Simulation summary

PET-OMat-S (machine-learned potential) predicts that the (0001) surface of Ca2Pd6Si (space group R-3m) (5.0 Å film) (remark: doubtful) has a surface energy of 1.0 J/m^2.
r2SCAN+U+rVV10 gives WO3N2H4 (space group P3_221) an energy above hull (E_hull) of 101 meV per atom and a density ρ of 5.00 g/cm^3.
r2SCAN+rVV10 predicts that C14H16N10O8S2 (space group P-1) has an n-type DOS effective mass of 4.5 m₀, a Nc at 300 K of 2.4e+20 per cm³, a splitting between the lowest and second-lowest conduction bands of 0.12 eV, a hole effective mass mp* of 28 m₀, a valence-band density-of-states effective mass of 13 m₀ and a Nv at 300 K of 1.1e+21 per cm³.
hybrid DFT (HSE06) predicts that half-Heusler ScPdBi (space group F-43m) has a computed minimum direct band gap of 0.58 eV, a computed band-gap energy (incl. SOC) of 0.23 eV and a computed minimum vertical band gap in the presence of SOC of 0.53 eV.